- Mg(0001) bonded to CaF2(110): r2SCAN+rVV10 with HSE06 band edges electron barrier 2.78 eV
- PdGe on top of GaSb(110): r2SCAN with HSE06 band edges (remark: this method failed a lab check: a barrier's change between two contacts on one III–V crystal; this method failed a lab check: a barrier's change between two nitrides or other such compounds on Si or Ge) electron barrier 0.46 eV, hole barrier 0.08 eV
- In(101) on LaAlO3(11−20) (rhombohedral perovskite structure): r2SCAN+rVV10 with HSE06 band edges electron barrier 1.25 eV
- CrB-type NiB(010)/monoclinic AlNbO4(001): r2SCAN+rVV10 with HSE06 band edges (remark: this method failed a lab check: a barrier's change between two metals on one substrate) electron barrier 1.04 eV, hole barrier 4.07 eV
- PdSi on top of Si(111), with interfacial Pt: r2SCAN with HSE06 band edges (remark: this method failed its lab check) electron barrier 0.62 eV, hole barrier 0.50 eV
- rhombohedral PdCoO2(01-12)/monoclinic Bi2O3(010): r2SCAN+rVV10 with HSE06 band edges (remark: this method failed a lab check: a barrier's change between two metals on one substrate) electron barrier 1.31 eV, hole barrier 1.75 eV
- tetragonal YSi2(103)/orthorhombic MoO3(100): r2SCAN+rVV10 with HSE06 band edges (remark: this method failed a lab check: a barrier's change between two metals on one substrate) electron barrier 0.18 eV, hole barrier 3.02 eV
- MgCu2-type ScNi2(111)/orthorhombic LaOS(111): r2SCAN+rVV10 with HSE06 band edges (remark: this method failed a lab check: a barrier's change between two metals on one substrate) electron barrier 0.726 eV, hole barrier 1.79 eV
- VPd3 on AlN(0001): r2SCAN with HSE06 band edges (remark: this method failed its lab check) electron barrier 2.99 eV, hole barrier 2.62 eV
- hexagonal TaB2(10-11)/orthorhombic LaOS(201): r2SCAN+rVV10 with HSE06 band edges (remark: this method failed a lab check: a barrier's change between two metals on one substrate) electron barrier 1.56 eV, hole barrier 0.96 eV
- Ag on α-Ga2O3(0001): r2SCAN with HSE06 band edges (remark: this method failed its lab check) electron barrier 1.81 eV, hole barrier 2.81 eV
- Cr(110) bonded to LiTaO3(10−10): r2SCAN+rVV10 with HSE06 band edges electron barrier 0.630 eV
- Pd on InGaAs2(110): r2SCAN with HSE06 band edges (remark: this method failed a lab check: a barrier's change between two contacts on one III–V crystal; this method failed a lab check: a barrier's change between two nitrides or other such compounds on Si or Ge) electron barrier 0.0690 eV, hole barrier 0.450 eV
- cubic Fe(100)/tetragonal BiOCl(001): r2SCAN+rVV10 with HSE06 band edges (remark: this method failed a lab check: a barrier's change between two metals on one substrate) electron barrier -0.414 eV, hole barrier 3.78 eV
- GaN with a TiN0.19O1.71 overlayer: r2SCAN with hybrid band edges (remark: a learned potential made the glass; this method failed a lab check: barrier for electrons) electron barrier 0.40 eV
- VN on Ge(001): r2SCAN with HSE06 band edges (remark: this method failed its lab check) electron barrier 0.83 eV, hole barrier -0.18 eV